Calculated properties

compound & space group & system & method & remark & result & experiment \\
\hline
Ag2CuTaTe4 & P-42m & - & r²SCAN and r²SCAN+rVV10 & - & static εr 7.9 & - \\
Ti8Ru5Ir & P1, #1 & - & DFT (r2SCAN) & - & average distance from Ru to its 8 nearest neighbors 2.666 angstrom & - \\
B2 IrAl & Pm-3m, #221 & - & BLYP & - & lattice parameter along the a axis 3.051 angstrom & a = 2.987 Å (B2, Ir-rich, nominal 49 at.% Al, powder metallurgy alloy, XRD) \\
GaAl5 & P-3m1, #164 & - & DFT (r2SCAN) & - & bulk elastic modulus 86 GPa & - \\
rhombohedral GeTe & - & holes in the valence band & r²SCAN with spin–orbit coupling & The undoped crystal's own electrons and holes change the coefficient by 10 μV/K or more up to 10¹⁸ per cm³ at 600 K and up to 10¹⁹ at 900 K, and the second set's often at heavier doping and lower temperature too. Those values hang on the gap, and on giving electrons and holes the same relaxation time. r2SCAN usually makes a gap too narrow. HSE06 gives these bands a gap of 0.61 eV & maximum PF/τ at 300 K 21 ×10¹⁰ W/(m K² s); maximum PF/τ at 600 K 64 ×10¹⁰ W/(m K² s); maximum PF/τ at 900 K 120 ×10¹⁰ W/(m K² s) & - \\
Hg0.5Mg0.5S0.5Te0.5–InSb0.5P0.5 heterointerface grown on InSb0.5P0.5(110) & - & - & HSE06 with spin–orbit coupling & - & valence-band offset (Hg0.5Mg0.5S0.5Te0.5 minus InSb0.5P0.5) -0.628 eV; computed Eg(Hg0.5Mg0.5S0.5Te0.5) 1.120 eV; computed Eg(InP0.5Sb0.5) 0.466 eV & - \\
Y2Se3 & Fddd & (010) surface, ending in Y2Se3 over Y2Se3, from the bulk band edges & r²SCAN+rVV10 & - & surface ionization potential 5.58 eV & - \\
Mn3Pd7 & C2/m, #12 & (100) surface, 13.6 Å film & hybrid DFT (HSE06) & not the ground state; doubtful: it includes the strain energy of another functional's geometry & E_surf 1.48 J/m² & - \\
La2AuZn3Ge4 & P-4m2 & - & DFT (r2SCAN) & - & unscreened plasma frequency 4.52 eV; root mean square (RMS) electron velocity on the Fermi surface 9.12 ×10⁵ m/s; ρ0λ product 24.5 ×10⁻¹⁶ Ω m²; smallest intraband plasma frequency 1.79 eV; max. plasma freq. 5.39 eV; electrical resistivity times electron mean free path (ρ·λ) for transport along the best axis 18.0 ×10⁻¹⁶ Ω m² & - \\
Rb3PdH5 & P4/mbm, #127 & - & DFT (r2SCAN) & - & average Bader charge of Rb 0.80 e; average Bader charge of Pd -0.07 e; average Bader charge of H -0.46 e & - \\
YScGe2O7 & C2, #5 & - & DFT (PBEsol) & - & bulk elastic modulus 131 GPa & - \\
CaAlOsO6 & P-31c, #163 & - & DFT (r2SCAN) & - & ΔEf -2.19 eV/atom & - \\
AgOF & P-1 & - & GW (G0W0 from r²SCAN) & - & computed band gap 2.16 eV & - \\
SbP3O4F4 & P1, #1 & on the lattice of AsP3O4F4 & rVV10 & - & frequency of the lowest Γ-point optical mode (negative values denote imaginary frequencies) 53.12 1/cm & - \\
Al2Te2ClI & P1, #1 & - & evGW0@r²SCAN & - & computed band gap 3.43 eV & - \\
C12H24INaO6 & R-3 & - & r²SCAN+rVV10 & - & mean onsite force constant of the sodium atoms 69 N/m; mean onsite force constant of the hydrogen atoms 227 N/m; mean onsite force constant of the carbon atoms 818 N/m; mean onsite force constant of the oxygen atoms 446 N/m; mean onsite force constant of the iodine atoms 13 N/m & - \\
ScOBr/GeS vdW heterojunction & - & - & r²SCAN+rVV10 with HSE06 band edges & this method failed a lab check: barrier for holes & valence-band offset (GeS minus ScOBr) 2.67 eV & - \\
ordered Hf0.5Zr0.5Se2 & P2/m, #10 & - & HSE06+D3(BJ) & - & V/N 24.3 Å³/atom & - \\
SrCoPaO5 & C2/c & - & r²SCAN+U & - & Co–O nearest-neighbor distance 1.86 angstrom; Pa–O nearest-neighbor distance 2.14 angstrom; Sr–O nearest-neighbor distance 2.45 angstrom & - \\
Bi7Cu4S12 & C2/m, #12 & - & DFT (r2SCAN) & - & occupation n_6s per Bi atom 1.9; occupied Bi 6s band centre relative to EF -11.78 eV; occupation n_6p per Bi atom 2.3; occupation n_3d per Cu atom 9.7; occupied Cu 3d band centre relative to EF -2.69 eV; occupation n_3p per S atom 4.7 & - \\
ZrTiFe4 & P-3m1 & - & DFT (r2SCAN) & - & principal EFG component Vzz at the Zr site 0.21 ×10²¹ V/m²; η of the EFG at Zr 0.00; modulus of the zirconium nuclear quadrupole coupling e²Qq/h 0.914 MHz; highest nuclear quadrupole resonance frequency of zirconium 0.274 MHz; principal EFG component Vzz at the Ti site -0.57 ×10²¹ V/m²; η of the EFG at Ti 0.00 & - \\
La2Co3NiP4 & P-4m2, #115 & - & r²SCAN with spin–orbit coupling & - & Ni orbital moment for magnetization along the c axis 0.027 μ_B; Ni orbital magnetic moment (spin quantization axis along a) 0.008 μ_B & - \\
MnAsO4 & P21/c, #14 & - & r²SCAN+U & - & E_hull 0.0 meV/atom; ρ_calc 4.46 g/cm³ & - \\
Sc3Rh & Pnma & - & DFT (r2SCAN) & - & V/N 21.3 Å³/atom & - \\